With r²SCAN with HSE06 band edges, we obtain for the ScRu/Ga2AsP(110) metal-semiconductor junction (remark: this method failed its lab check) an electron Schottky barrier of 0.93 eV and a hole Schottky barrier of 0.88 eV.

Calculations on YBi2O4Cl in P4/mmm (at 600 K) with DFT (r2SCAN) yield a median mean free path Λ of thermal energy carriers of 12 nm, a median speed of heat-carrying phonons of 2.3 km/s and a median lifetime of the phonons responsible for heat conduction of 5.2 ps.

Calculations on Al2TiSi in I4/mmm with DFT (r2SCAN) yield a formation energy of -0.41 eV/atom.

Calculations on Cd2Hf2N in P-3m1 with DFT (LDA) yield an incompressibility of 134 GPa.

Calculations on LaIr6Ge4 in P-6m2 with DFT (r2SCAN) yield a Fermi-level DOS projected onto La 5d orbitals (per eV per La atom) of 0.20, a Fermi-level DOS projected onto La 4f orbitals (per eV per La atom) of 0.040, a Fermi-level DOS projected onto Ir 5d orbitals (per eV per Ir atom) of 0.43, a Fermi-level DOS projected onto Ge 4s orbitals (per eV per Ge atom) of 0.026 and a Fermi-level DOS projected onto Ge 4p orbitals (per eV per Ge atom) of 0.095.

With DFT (r2SCAN), we obtain for YMg2Sn3 in Cmmm a R(450 nm) of 63 %, a R(550 nm) of 61 %, a R(633 nm) of 66 % and a R(650 nm) of 67 %.

With DFT-PBEsol, we obtain for Al2SbAs in P-6m2 (1 + 1 superlattice) a formation energy of -0.10 eV/atom.

Calculations on ScMo5 in C2/m with r²SCAN+D3(BJ) yield an atomic volume of 16.0 Å³ per atom.

Calculations on NiYGe2 in Immm with DFT (r2SCAN) yield a volume-normalized absorption cross section of a small nanosphere in water (400–700 nm) of 14 μm²/μm³ and a volume-normalized absorption cross section of a small nanosphere in water (700–1350 nm) of 5.7 μm²/μm³.

Calculations on Ba2ZnSnSe5 in Cmc21 with r²SCAN with spin–orbit coupling yield a r2SCAN+SOC band gap of 0.26 eV.

With DFT-PBEsol, we obtain for cubic perovskite AlYO3 a mh* (harmonic average over directions) of 0.729 m₀, an arithmetic mean of the Voigt and Reuss shear moduli of 147.0 GPa, an E_Hill of 358.7 GPa, a c11 of 398.7 GPa and a c12 of 121.0 GPa.

Calculations on the W self-interstitial (W_{i}) in scheelite WSrO4 (at the chemical potential limit most favorable to the defect) with r²SCAN with HSE06 band edges (remark: further charges may be stable) yield a formation energy with the Fermi level at midgap of 3.26 eV.